- Ni$_{7}$Ca$_{3}$C$_{2}$ (space group No. 166): DFT (r2SCAN) bulk modulus 117 GPa
- ScY$_{4}$P$_{5}$ (space group No. 87): DFT (r2SCAN) bulk modulus 91 GPa
- TaSnS$_{2}$ (space group No. 194): r2SCAN+rVV10 bulk modulus 84 GPa
- ScNiC2 (space group Amm2): PET-OMAD-S (machine-learned potential) bulk modulus 171 GPa
- ordered MgTe$_{0.5}$S$_{0.5}$ (space group No. 122): r2SCAN+rVV10 bulk modulus 49 GPa
- Ru$_{5}$Fe (space group No. 38): DFT (r2SCAN) bulk modulus 294 GPa
- Ca4CoO6 (space group R-3c): r2SCAN+U bulk modulus 124 GPa
- Rh$_{8}$Cr (space group No. 139): DFT (r2SCAN) bulk modulus 251 GPa
- Ga$_{3}$CoY$_{2}$ (space group No. 8): DFT (r2SCAN) bulk modulus 80 GPa
- SnCuY$_{3}$Se$_{7}$ (space group No. 173): r2SCAN+rVV10 bulk modulus 57 GPa
- Sn$_{12}$InPt$_{4}$ (space group No. 204): DFT (r2SCAN) bulk modulus 81 GPa
- Sn$_{4}$BiNa$_{11}$O$_{16}$ (space group No. 3): r2SCAN+rVV10 bulk modulus 90 GPa